C₈H₄F₃N (P2₁/c), O(F), Wyckoff 4e, x = 0.44, y = 0.51, z = 0.36, equilibrated with the competing phases the compound would decompose into; r²SCAN+rVV10 with HSE06 band edges; defect formation energy at mid-gap: 1.59 eV
Cu2GaBS4 (I-4), interstitial H, in the growth that favours it most; r²SCAN with HSE06 band edges; defect formation energy at mid-gap: 1.73 eV
BaNdGaO₄ (P2₁2₁2₁), F(O), Wyckoff 4a (0.24, 0.45, 0.3), at the chemical potential limit that most favors the defect; r²SCAN with HSE06 band edges (remark: further charges may be stable); defect formation energy at mid-gap: 0.17 eV
Zn₂AlO₂N (Cmc2₁), Si(Al), equilibrated with the crystal's decomposition phases; r²SCAN with HSE06 band edges; defect formation energy at mid-gap: -0.45 eV
Nb₂P₄O₁₅ (P2₁), C(O), Wyckoff 2a (0.48, 0.77, 0.72), at the chemical potential limit that most favors the defect; r²SCAN with HSE06 band edges (remark: further charges may be stable); defect formation energy at mid-gap: 2.15 eV
RhSbP (P2₁/c), Se(P), growth conditions giving the lowest defect formation energy; r²SCAN with HSE06 band edges (remark: further charges may be stable); defect formation energy at mid-gap: 0.45 eV
HfV₂O₇ (Pa3̄), N(O), 4b (0.5 0.5 0.5), allowed μ_i giving the lowest defect E_form; r²SCAN with HSE06 band edges; defect formation energy at mid-gap: 3.69 eV
MgCN2 (P63/mmc), Dy on Mg's site, in the growth that favours it most; r²SCAN with HSE06 band edges (remark: further charges may be stable); defect formation energy at mid-gap: 1.29 eV
SrBi₆O₄(PO₄)₄ (P1̄), V(O), 2i site, fractional coordinates 0.32, 0.91, 0.9, growth regime where this defect forms most readily; r²SCAN with HSE06 band edges (remark: further charges may be stable); defect formation energy at mid-gap: 1.06 eV
Cd2Sn2AsP3 (C2), O on As's site, in the growth that favours it most; r²SCAN+rVV10 with HSE06 band edges (remark: further charges may be stable); defect formation energy at mid-gap: 1.78 eV
Ag₃Sn₂Ge₃P₆ (I4̄3m), Hᵢ, growth conditions giving the lowest defect formation energy; r²SCAN with HSE06 band edges; defect formation energy at mid-gap: 1.74 eV
Ca₂Mg₂GeSi (P4mm), V(Ca), Wyckoff 1a (0, 0, 0), at the chemical potential limit that most favors the defect; r²SCAN with HSE06 band edges; defect formation energy at mid-gap: 1.04 eV
NaNdTiO₄ (P4/nmm), V(O), 2c site at fractional coordinates (0.25, 0.25, 0.91), growth optimized for forming this defect; r²SCAN with HSE06 band edges (remark: The perfect crystal gains by a distortion that a defect or a carrier set off in another calculation, so it is probably unstable at 0 K, and these numbers are for the undistorted form); defect formation energy at mid-gap: -1.77 eV
LiGaSi₂O₆ (C2/c), V(O), Wyckoff position 8f (0.13, 0.26, 0.67), at the chemical potential limit most favorable to the defect; r²SCAN with HSE06 band edges (remark: further charges may be stable; The perfect crystal gains by a distortion that a defect or a carrier set off in another calculation, so it is probably unstable at 0 K, and these numbers are for the undistorted form); defect formation energy at mid-gap: 1.01 eV
WMoTe₂Se₂ (P6̄m2), Re(Mo), growth conditions giving the lowest defect formation energy; r²SCAN+rVV10 with HSE06 band edges (remark: further charges may be stable); defect formation energy at mid-gap: 0.50 eV
CaMgGe (Pnma), Al(Mg), growth conditions giving the lowest defect formation energy; r²SCAN with HSE06 band edges (remark: further charges may be stable); defect formation energy at mid-gap: 0.27 eV
Y₃O₄Br (Cmcm), Brᵢ, growth conditions giving the lowest defect formation energy; r²SCAN with HSE06 band edges; defect formation energy at mid-gap: 2.16 eV
PbB4O7 (Pmn21), Bi on Pb's site, in the growth that favours it most; r²SCAN with HSE06 band edges (remark: further charges may be stable); defect formation energy at mid-gap: 0.37 eV
CaYAuSe₃ (P2₁/m), V(Y), growth conditions giving the lowest defect formation energy; r²SCAN with HSE06 band edges (remark: further charges may be stable); defect formation energy at mid-gap: 1.39 eV
Al₇BN₈ (Cm), P(Al), 4b (0.26 0.25 0.51), allowed μ_i giving the lowest defect E_form; r²SCAN with HSE06 band edges (remark: further charges may be stable); defect formation energy at mid-gap: -0.29 eV
IrSbP (P21/c), Sb vacancy, in the growth that favours it most; r²SCAN with HSE06 band edges; defect formation energy at mid-gap: 3.26 eV
BaAsSe₃ (P2₁/c), I(Se), site 4e, (x, y, z) = (0.36, 0.5, 0.27), μ limit with the lowest defect E_form; r²SCAN+rVV10 with HSE06 band edges; defect formation energy at mid-gap: 1.60 eV
La₂O₂Te (I4/mmm), Cl(O), growth conditions giving the lowest defect formation energy; r²SCAN with HSE06 band edges (remark: further charges may be stable); defect formation energy at mid-gap: 1.25 eV
Be₂Ge₂As₃P (C2), Al(Be), growth conditions giving the lowest defect formation energy; r²SCAN with HSE06 band edges; defect formation energy at mid-gap: 0.62 eV